Within r2SCAN+rVV10, Ti₂₇.₇Si₃Nb₂.₃O₆₇.₁ glass (remark: a learned potential made the glass; this method failed its lab check; its conductivities tend to be low) is found to have an Allen–Feldman thermal conductivity κAF at T = 600 K of 1.39 W/mK. Within r2SCAN+rVV10, Si₂₆.₄Ge₄.₁Al₃.₄O₆₆.₁ glass (remark: a learned potential made the glass; this method failed its lab check; its conductivities tend to be low) is found to have an Allen–Feldman thermal conductivity κAF at T = 600 K of 0.992 W/mK. Ta₂₂.₂Ti₄.₁Hf₃.₃O₇₀.₄ glass was studied in r2SCAN+rVV10 (remark: a learned potential made the glass; this method failed its lab check; its conductivities tend to be low), where its Allen–Feldman thermal conductivity κAF at T = 600 K equals 0.870 W/mK. SnSbSe glass (atomic ratio Sn:Sb:Se = 9:16:75) was studied in r2SCAN+rVV10 (remark: a learned potential made the glass; this method failed its lab check; its conductivities tend to be low), where its Allen–Feldman thermal conductivity κAF at T = 100 K equals 0.133 W/mK, its Allen–Feldman thermal conductivity κAF at T = 150 K equals 0.140 W/mK, its Allen–Feldman thermal conductivity κAF at T = 200 K equals 0.143 W/mK, its Allen–Feldman thermal conductivity κAF at T = 250 K equals 0.145 W/mK, its Allen–Feldman thermal conductivity κAF at T = 400 K equals 0.147 W/mK and its Allen–Feldman thermal conductivity κAF at T = 500 K equals 0.147 W/mK. amorphous Ge36Si17Sb16Te31 was studied in r2SCAN+rVV10 (remark: a learned potential made the glass; this method failed its lab check; its conductivities tend to be low), where its Allen–Feldman thermal conductivity κAF at T = 100 K equals 0.148 W/mK, its Allen–Feldman thermal conductivity κAF at T = 150 K equals 0.157 W/mK, its Allen–Feldman thermal conductivity κAF at T = 200 K equals 0.161 W/mK, its Allen–Feldman thermal conductivity κAF at T = 250 K equals 0.162 W/mK, its Allen–Feldman thermal conductivity κAF at T = 400 K equals 0.165 W/mK and its Allen–Feldman thermal conductivity κAF at T = 500 K equals 0.165 W/mK. Within r2SCAN+rVV10, Sn₁₁.₄In₁₁Al₉.₈Zn₇O₆₀.₉ glass (remark: a learned potential made the glass; this method failed its lab check; its conductivities tend to be low) is found to have an Allen–Feldman thermal conductivity κAF at T = 100 K of 0.429 W/mK, an Allen–Feldman thermal conductivity κAF at T = 150 K of 0.574 W/mK, an Allen–Feldman thermal conductivity κAF at T = 200 K of 0.677 W/mK, an Allen–Feldman thermal conductivity κAF at T = 250 K of 0.751 W/mK, an Allen–Feldman thermal conductivity κAF at T = 400 K of 0.868 W/mK and an Allen–Feldman thermal conductivity κAF at T = 500 K of 0.905 W/mK. Ti₁₇.₁Zn₁₂.₃Nb₆.₉O₆₃.₇ glass was studied in r2SCAN+rVV10 (remark: a learned potential made the glass; this method failed its lab check; its conductivities tend to be low), where its Allen–Feldman thermal conductivity κAF at T = 600 K equals 1.18 W/mK. Within r2SCAN+rVV10, AgSiS glass (atomic ratio Ag:Si:S = 8:29:63) (remark: a learned potential made the glass; this method failed its lab check; its conductivities tend to be low) is found to have an Allen–Feldman thermal conductivity κAF at T = 600 K of 0.322 W/mK. amorphous As18Se43S39 was studied in r2SCAN+rVV10 (remark: a learned potential made the glass; this method failed its lab check; its conductivities tend to be low), where its Allen–Feldman thermal conductivity κAF at T = 100 K equals 0.126 W/mK, its Allen–Feldman thermal conductivity κAF at T = 150 K equals 0.132 W/mK, its Allen–Feldman thermal conductivity κAF at T = 200 K equals 0.135 W/mK, its Allen–Feldman thermal conductivity κAF at T = 250 K equals 0.136 W/mK, its Allen–Feldman thermal conductivity κAF at T = 400 K equals 0.137 W/mK and its Allen–Feldman thermal conductivity κAF at T = 500 K equals 0.138 W/mK. amorphous Hf77Nb23 oxide was studied in r2SCAN+rVV10 (remark: a learned potential made the glass; this method failed its lab check; its conductivities tend to be low), where its Allen–Feldman thermal conductivity κAF at T = 600 K equals 0.974 W/mK. GeSbS glass (atomic ratio Ge:Sb:S = 19:49:32) was studied in r2SCAN+rVV10 (remark: a learned potential made the glass; this method failed its lab check; its conductivities tend to be low), where its Allen–Feldman thermal conductivity κAF at T = 100 K equals 0.146 W/mK, its Allen–Feldman thermal conductivity κAF at T = 150 K equals 0.155 W/mK, its Allen–Feldman thermal conductivity κAF at T = 200 K equals 0.159 W/mK, its Allen–Feldman thermal conductivity κAF at T = 250 K equals 0.161 W/mK, its Allen–Feldman thermal conductivity κAF at T = 400 K equals 0.163 W/mK and its Allen–Feldman thermal conductivity κAF at T = 500 K equals 0.164 W/mK. Si₂₀.₁La₁₃.₂Mg₃.₃O₆₃.₄ glass was studied in r2SCAN+rVV10 (remark: a learned potential made the glass; this method failed its lab check; its conductivities tend to be low), where its Allen–Feldman thermal conductivity κAF at T = 100 K equals 0.358 W/mK, its Allen–Feldman thermal conductivity κAF at T = 150 K equals 0.474 W/mK, its Allen–Feldman thermal conductivity κAF at T = 200 K equals 0.552 W/mK, its Allen–Feldman thermal conductivity κAF at T = 250 K equals 0.608 W/mK, its Allen–Feldman thermal conductivity κAF at T = 400 K equals 0.703 W/mK and its Allen–Feldman thermal conductivity κAF at T = 500 K equals 0.736 W/mK. Ti₂₁.₃Bi₅.₈Te₇.₂O₆₅.₇ glass was studied in r2SCAN+rVV10 (remark: a learned potential made the glass; this method failed its lab check; its conductivities tend to be low), where its Allen–Feldman thermal conductivity κAF at T = 600 K equals 0.928 W/mK. SiC₀.₀₆₅N₀.₂₃₄ glass (2.630 g/cc) was studied in r2SCAN+rVV10 (remark: a learned potential made the glass; this method failed its lab check; its conductivities tend to be low), where its Allen–Feldman thermal conductivity κAF at T = 100 K equals 0.442 W/mK, its Allen–Feldman thermal conductivity κAF at T = 150 K equals 0.616 W/mK, its Allen–Feldman thermal conductivity κAF at T = 200 K equals 0.723 W/mK, its Allen–Feldman thermal conductivity κAF at T = 250 K equals 0.789 W/mK, its Allen–Feldman thermal conductivity κAF at T = 400 K equals 0.882 W/mK and its Allen–Feldman thermal conductivity κAF at T = 500 K equals 0.908 W/mK. Within r2SCAN+rVV10, Al₃₅.₄Mg₅.₈O₅₈.₈ glass (remark: a learned potential made the glass; this method failed its lab check; its conductivities tend to be low) is found to have an Allen–Feldman thermal conductivity κAF at T = 100 K of 0.586 W/mK, an Allen–Feldman thermal conductivity κAF at T = 150 K of 0.936 W/mK, an Allen–Feldman thermal conductivity κAF at T = 200 K of 1.20 W/mK, an Allen–Feldman thermal conductivity κAF at T = 250 K of 1.40 W/mK, an Allen–Feldman thermal conductivity κAF at T = 400 K of 1.72 W/mK and an Allen–Feldman thermal conductivity κAF at T = 500 K of 1.82 W/mK. amorphous Hf54Al23Sr23 oxynitride with 50% N was studied in r2SCAN+rVV10 (remark: a learned potential made the glass; this method failed its lab check; its conductivities tend to be low), where its Allen–Feldman thermal conductivity κAF at T = 100 K equals 0.344 W/mK, its Allen–Feldman thermal conductivity κAF at T = 150 K equals 0.451 W/mK, its Allen–Feldman thermal conductivity κAF at T = 200 K equals 0.533 W/mK, its Allen–Feldman thermal conductivity κAF at T = 250 K equals 0.595 W/mK, its Allen–Feldman thermal conductivity κAF at T = 400 K equals 0.699 W/mK and its Allen–Feldman thermal conductivity κAF at T = 500 K equals 0.733 W/mK. Within r2SCAN+rVV10, amorphous Sb45Ge6Se49 (remark: a learned potential made the glass; this method failed its lab check; its conductivities tend to be low) is found to have an Allen–Feldman thermal conductivity κAF at T = 600 K of 0.160 W/mK. Within r2SCAN+rVV10, Ga₁₉.₅Sn₈.₉Zn₇Zr₃.₅O₆₁.₁ glass (remark: a learned potential made the glass; this method failed its lab check; its conductivities tend to be low) is found to have an Allen–Feldman thermal conductivity κAF at T = 100 K of 0.462 W/mK, an Allen–Feldman thermal conductivity κAF at T = 150 K of 0.620 W/mK, an Allen–Feldman thermal conductivity κAF at T = 200 K of 0.728 W/mK, an Allen–Feldman thermal conductivity κAF at T = 250 K of 0.803 W/mK, an Allen–Feldman thermal conductivity κAF at T = 400 K of 0.922 W/mK and an Allen–Feldman thermal conductivity κAF at T = 500 K of 0.959 W/mK. Within r2SCAN+rVV10, GeSbTe glass (atomic ratio Ge:Sb:Te = 49:19:32) (remark: a learned potential made the glass; this method failed its lab check; its conductivities tend to be low) is found to have an Allen–Feldman thermal conductivity κAF at T = 600 K of 0.183 W/mK. Si₁₃.₈B₁₂.₃Al₁₁.₂O₆₂.₈ glass was studied in r2SCAN+rVV10 (remark: a learned potential made the glass; this method failed its lab check; its conductivities tend to be low), where its Allen–Feldman thermal conductivity κAF at T = 600 K equals 0.986 W/mK. amorphous Ge14Te46Se40 was studied in r2SCAN+rVV10 (remark: a learned potential made the glass; this method failed its lab check; its conductivities tend to be low), where its Allen–Feldman thermal conductivity κAF at T = 600 K equals 0.129 W/mK. In₂₃.₉Ge₁₁.₂Sn₂.₂O₆₂.₇ glass was studied in r2SCAN+rVV10 (remark: a learned potential made the glass; this method failed its lab check; its conductivities tend to be low), where its Allen–Feldman thermal conductivity κAF at T = 100 K equals 0.413 W/mK, its Allen–Feldman thermal conductivity κAF at T = 150 K equals 0.535 W/mK, its Allen–Feldman thermal conductivity κAF at T = 200 K equals 0.616 W/mK, its Allen–Feldman thermal conductivity κAF at T = 250 K equals 0.672 W/mK, its Allen–Feldman thermal conductivity κAF at T = 400 K equals 0.759 W/mK and its Allen–Feldman thermal conductivity κAF at T = 500 K equals 0.785 W/mK. Within r2SCAN+rVV10, GeTe glass (atomic ratio Ge:Te = 12:88) (remark: a learned potential made the glass; this method failed its lab check; its conductivities tend to be low) is found to have an Allen–Feldman thermal conductivity κAF at T = 100 K of 0.129 W/mK, an Allen–Feldman thermal conductivity κAF at T = 150 K of 0.133 W/mK, an Allen–Feldman thermal conductivity κAF at T = 200 K of 0.135 W/mK, an Allen–Feldman thermal conductivity κAF at T = 250 K of 0.135 W/mK, an Allen–Feldman thermal conductivity κAF at T = 400 K of 0.136 W/mK and an Allen–Feldman thermal conductivity κAF at T = 500 K of 0.136 W/mK. Sn₂₇.₁Si₄.₅Zn₂.₇O₆₅.₈ glass was studied in r2SCAN+rVV10 (remark: a learned potential made the glass; this method failed its lab check; its conductivities tend to be low), where its Allen–Feldman thermal conductivity κAF at T = 100 K equals 0.390 W/mK, its Allen–Feldman thermal conductivity κAF at T = 150 K equals 0.517 W/mK, its Allen–Feldman thermal conductivity κAF at T = 200 K equals 0.604 W/mK, its Allen–Feldman thermal conductivity κAF at T = 250 K equals 0.665 W/mK, its Allen–Feldman thermal conductivity κAF at T = 400 K equals 0.761 W/mK and its Allen–Feldman thermal conductivity κAF at T = 500 K equals 0.790 W/mK. Within r2SCAN+rVV10, Si₃₀.₃La₅.₇Zr₁.₉O₄₀.₄N₂₁.₇ glass (remark: a learned potential made the glass; this method failed its lab check; its conductivities tend to be low) is found to have an Allen–Feldman thermal conductivity κAF at T = 100 K of 0.366 W/mK, an Allen–Feldman thermal conductivity κAF at T = 150 K of 0.537 W/mK, an Allen–Feldman thermal conductivity κAF at T = 200 K of 0.663 W/mK, an Allen–Feldman thermal conductivity κAF at T = 250 K of 0.758 W/mK, an Allen–Feldman thermal conductivity κAF at T = 400 K of 0.929 W/mK and an Allen–Feldman thermal conductivity κAF at T = 500 K of 0.990 W/mK. Si₂₇.₂Al₁₁.₇O₃₉.₈N₂₁.₄ glass was studied in r2SCAN+rVV10 (remark: a learned potential made the glass; this method failed its lab check; its conductivities tend to be low), where its Allen–Feldman thermal conductivity κAF at T = 600 K equals 1.42 W/mK. Within r2SCAN+rVV10, GeTeSe glass (atomic ratio Ge:Te:Se = 48:14:38) (remark: a learned potential made the glass; this method failed its lab check; its conductivities tend to be low) is found to have an Allen–Feldman thermal conductivity κAF at T = 600 K of 0.188 W/mK. GeSbPSe glass (atomic ratio Ge:Sb:P:Se = 23:31:7:39) was studied in r2SCAN+rVV10 (remark: a learned potential made the glass; this method failed its lab check; its conductivities tend to be low), where its Allen–Feldman thermal conductivity κAF at T = 600 K equals 0.177 W/mK. Within r2SCAN+rVV10, Zr₁₁.₄Hf₉.₃Y₇.₃Ti₆.₆O₆₅.₅ glass (remark: a learned potential made the glass; this method failed its lab check; its conductivities tend to be low) is found to have an Allen–Feldman thermal conductivity κAF at T = 600 K of 1.08 W/mK. Within r2SCAN+rVV10, Nb₁₄.₅Ti₁₁.₇Si₄.₆O₆₉.₁ glass (remark: a learned potential made the glass; this method failed its lab check; its conductivities tend to be low) is found to have an Allen–Feldman thermal conductivity κAF at T = 600 K of 1.01 W/mK. SiN₀.₂₃₅ glass (2.289 g/cc) was studied in r2SCAN+rVV10 (remark: a learned potential made the glass; this method failed its lab check; its conductivities tend to be low), where its Allen–Feldman thermal conductivity κAF at T = 600 K equals 0.812 W/mK. Within r2SCAN+rVV10, amorphous C51H49 at 1.513 g/cm³ (remark: a learned potential made the glass; this method failed its lab check; its conductivities tend to be low) is found to have an Allen–Feldman thermal conductivity κAF at T = 100 K of 0.319 W/mK, an Allen–Feldman thermal conductivity κAF at T = 150 K of 0.448 W/mK, an Allen–Feldman thermal conductivity κAF at T = 200 K of 0.549 W/mK, an Allen–Feldman thermal conductivity κAF at T = 250 K of 0.629 W/mK, an Allen–Feldman thermal conductivity κAF at T = 400 K of 0.791 W/mK and an Allen–Feldman thermal conductivity κAF at T = 500 K of 0.857 W/mK.